Calculated properties

r2SCAN shifted to the HSE06 gap predicts that BaBiAsO$_6$ (P312) has a zero-frequency electronic refractive index of 1.94, an electronic part of the relative permittivity (ε$_{el}$) of 3.77, a n at 589 nm of 2.00, a birefringence in the long-wavelength limit of 0.117, a 589 nm birefringence of 0.142 and an Abbe's number of 19.